Simulation summary

rev-vdW-DF2 gives alpha-hafnium nitride bromide a cell volume of 128.0 Å³, a number of atoms in the cell of 6 and a volume per atom of 21.33 Å³. r²SCAN predicts that Ba2AlAmO5 (space group P21) has a unit-cell volume (Z = 2) of 297.5 Å³. r²SCAN gives Sc3Ni20P6 (space group Fm-3m) a conventional cell volume (116 atoms) of 1350 Å³. r²SCAN gives molybdic oxide (space group R-3c) a unit-cell volume (hexagonal axes, Z = 6) of 305.4 Å³. r²SCAN gives ScGeBO5 (space group P21/c) a unit cell volume of 329.9 Å³ and a number of formula units Z of 4. r²SCAN gives BePtBr6 (space group P1) a conventional cell volume of 481.8 Å³ and a number of atoms in the cell of 16. PET-OMAD-S (machine-learned potential) predicts that Ag2HgSnSTe3 (space group Cm) has a unit cell volume of 485.7 Å³, a number of formula units Z of 2 and a volume per atom of 30.36 Å³. MACE-MPA-0+D3(BJ) (machine-learned potential) gives tetragonal scheelite BiVO4 (space group I41/a) a cell volume V of 308.8 Å³ and a number of formula units Z of 4. r²SCAN gives RbIF (space group I4/mmm) a unit-cell volume (Z = 4) of 366.0 Å³. optB88-vdW predicts that K2MgZnAu2Se4 (space group C222) has a unit-cell volume of 537.0 Å³ and a number of formula units Z of 2. r²SCAN gives YCo3Ti2N4 (space group P2/m) a unit cell volume of 430.4 Å³, a number of atoms in the cell of 40 and a volume per atom of 10.76 Å³. GGA-PBEsol gives Nb2Mo5W (space group Immm) a unit cell volume (16 atoms) of 253.6 Å³. HSE gives yttrium oxytungstate (space group P2/c) a unit cell volume (Z = 4) of 445.7 Å³. rVV10 predicts that YNi6P4 (space group P-6m2) has a cell volume V of 140.3 Å³ and a number of atoms in the cell of 11. r²SCAN gives Nb9AuIn (space group I4mm) a volume of the unit cell of 403.3 Å³ and a number of formula units Z of 2. GGA-PBE predicts that Au2S (space group Pn-3m) has a cell volume (6 atoms) of 154.1 Å³. GGA-PBEsol predicts that LiNbO3-type FeScO3 (space group R3c) has a unit cell volume (hexagonal axes) of 317.7 Å³, a number of atoms in the cell of 30 and a volume per atom of 10.59 Å³. r²SCAN predicts that Zr2Al (space group I4/mcm) has a unit cell volume of 252.3 Å³, a number of formula units Z of 4 and a volume per atom of 21.03 Å³. GGA-PBEsol gives SrTiZn6Ge3 (space group P-6) a unit cell volume of 188.9 Å³ and a number of atoms in the cell of 11. GGA-PBEsol gives BaCa3P4As4 (space group Cm) a unit cell volume of 538.2 Å³ and a number of atoms in the cell of 24. r²SCAN predicts that half-Heusler NbFeBi (space group F-43m) has a unit cell volume of 221.0 Å³ and a number of atoms in the cell of 12. GGA-PBEsol gives InGaSbP (space group Cm) a unit cell volume (24 atoms) of 639.0 Å³ and a volume per atom of 26.63 Å³. r²SCAN predicts that Na3In3TeS8 (space group R-3m) has a volume of the conventional unit cell (hexagonal axes) of 1014 Å³ and a number of formula units Z of 3. SevenNet-l3i5+D3(BJ) (machine-learned potential) predicts that WMoS2Se2 (space group P-6m2) has a unit cell volume (6 atoms) of 111.2 Å³ and a volume per atom of 18.53 Å³. DFT-LDA gives gold (space group Im-3m) a volume of the conventional unit cell of 33.16 Å³ and a number of atoms in the cell of 2. AM05 gives NaAuTe (space group F-43m) a unit cell volume (Z = 4) of 311.0 Å³. SevenNet-0 (machine-learned potential) gives Ta3Al3C5 (space group P63/mmc) a conventional cell volume of 252.5 Å³, a number of atoms in the cell of 22 and a volume per atom of 11.48 Å³. GGA-PBE predicts that Ca2Be(N3)N2 (space group R-3m) has a unit cell volume (hexagonal axes) of 387.4 Å³ and a number of atoms in the cell of 24. PET-OMAD-S (machine-learned potential) predicts that L12 AuPd3 has a cell volume (Z = 1) of 60.49 Å³. r²SCAN predicts that magnesium boronitride (space group P63cm) has a cell volume V of 519.5 Å³ and a number of formula units Z of 6. SevenNet-0 (machine-learned potential) predicts that CsKOs2F12 (space group R-3m) has a unit-cell volume (hexagonal axes) of 860.7 Å³ and a number of formula units Z of 3. r²SCAN+rVV10 gives tetragonal tungsten silicide (space group I4/mmm) a unit cell volume of 80.10 Å³ and a number of atoms in the cell of 6.